{"formula": "monoclinic HfSiGe₅C₇", "sg": "Cm", "xc": "GGA-PBEsol", "unit-cell volume (Z = 2) [Å³]": 341.5}
{"formula": "monoclinic Cd₄IBr₇", "sg": "Pm", "xc": "rVV10", "remark": "doubtful: it relaxed to a cell whose proportions differ from the given one's by over 8%", "unit-cell volume [Å³]": 365.4, "number of atoms in the cell": 12}
{"formula": "Mg5ZnO6", "sg": "P31m", "xc": "r²SCAN", "unit-cell volume [Å³]": 141.3, "number of formula units Z": 1}
{"formula": "rhombohedral KNbO₃", "sg": "R3m", "xc": "GGA-PBEsol", "unit-cell volume (hexagonal axes, 15 atoms) [Å³]": 192.5}
{"formula": "tetragonal Y₂PdCd", "sg": "P4/mmm", "xc": "PET-OMAD-S (machine-learned potential)", "unit-cell volume [Å³]": 91.23, "number of formula units Z": 1}
{"formula": "Cs2AgInBr5Cl", "sg": "I4mm", "xc": "MACE-MPA-0 (machine-learned potential)", "unit-cell volume (20 atoms) [Å³]": 694.7}
{"formula": "tetragonal La₂Rh₄NiPtB₂", "sg": "I4/mmm", "xc": "optB88-vdW", "unit-cell volume [Å³]": 312.7, "number of formula units Z": 2}
{"formula": "monoclinic Ti₂Te₃", "sg": "C2/m", "xc": "r²SCAN", "unit-cell volume [Å³]": 509.0, "number of atoms in the cell": 20}